First-principles data

[r2SCAN meta-GGA] NbCu3S3Se in R3m: volume of the conventional unit cell (hexagonal axes) = 506.7 Å³, number of atoms in the cell = 24
[PET-OMat-S+D3(BJ) (machine-learned potential)] IrSi4O10 in P4/ncc: volume of the conventional unit cell (60 atoms) = 866.0 Å³, volume per atom = 14.43 Å³
[r²SCAN+rVV10] AuKS in Cmcm: unit cell volume (12 atoms) = 315.5 Å³, volume per atom = 26.29 Å³
[r2SCAN meta-GGA] InZnLu2 in P4/mmm: volume of the unit cell = 90.33 Å³, number of atoms in the cell = 4
[PET-MAD-S 1.6 (machine-learned potential)] PbHgS2 in P4/mmm: unit-cell volume (Z = 1) = 96.33 Å³
[r2SCAN meta-GGA] Ga3Er5 in P6_3/mcm: unit cell volume (Z = 2) = 402.4 Å³
[DFT (PBEsol)] ordered Sn0.125Ge0.8125Si0.0625 in P3m1: unit cell volume (16 atoms) = 385.7 Å³, volume per atom = 24.11 Å³
[r2SCAN meta-GGA] RbF2 in I4/mmm: conventional cell volume (Z = 2) = 115.5 Å³
[r²SCAN+rVV10] AlCuTeSe in I2_12_12_1: volume of the conventional unit cell (16 atoms) = 386.1 Å³
[r2SCAN meta-GGA] MgPSe in Pmn2_1: unit cell volume (6 atoms) = 126.5 Å³, volume per atom = 21.08 Å³
[DFT (PBEsol)] CrHf2NbN4 in C2/m: conventional cell volume (16 atoms) = 167.1 Å³, volume per atom = 10.44 Å³
[PET-OMAD-S+D3(BJ) (machine-learned potential)] 2H-CuAlO2 in P63/mmc: unit cell volume (Z = 2) = 77.68 Å³
[DFT (PBEsol)] BiAgO2 in R-3m: conventional cell volume (hexagonal axes, 12 atoms) = 178.9 Å³
[AM05] Hg3ZnSe4 in I-42m: unit-cell volume = 453.1 Å³, number of formula units Z = 2
[SevenNet-l3i5 (machine-learned potential)] HfTiO4 in Cmmm: unit-cell volume = 140.5 Å³, number of formula units Z = 2, volume per atom = 11.71 Å³
[r2SCAN meta-GGA] ordered LiTa0.5Nb0.5O3 in R3: conventional cell volume (hexagonal axes) = 316.2 Å³, number of atoms in the cell = 30, volume per atom = 10.54 Å³
[DFT (PBE)] AlZnCo in F-43m: unit cell volume (12 atoms) = 178.2 Å³, volume per atom = 14.85 Å³
[DFT (PBEsol)] Cs2HgBiF6 in Fm-3m: cell volume = 875.3 Å³, number of formula units Z = 4
[PET-OMat-S+D3(BJ) (machine-learned potential)] SrKCO3F in P-6m2: cell volume (7 atoms) = 113.8 Å³, volume per atom = 16.26 Å³
[DFT (PBE)] GeSiO4 in Cmmm: unit-cell volume = 107.2 Å³, number of formula units Z = 2
[DFT-LDA] Bi3SbS2Te4 in Cm: unit cell volume = 590.8 Å³, number of atoms in the cell = 20, volume per atom = 29.54 Å³
[SevenNet-l3i5+D3(BJ) (machine-learned potential)] CuAgI2 in P3m1: cell volume (4 atoms) = 120.6 Å³
[CHGNet 0.3.0 (machine-learned potential)] PrKS2 in R-3m: unit-cell volume (hexagonal axes, Z = 3) = 345.3 Å³
[HSEsol] CdLi2GeS4 in Pmn2_1: volume of the conventional unit cell (16 atoms) = 332.0 Å³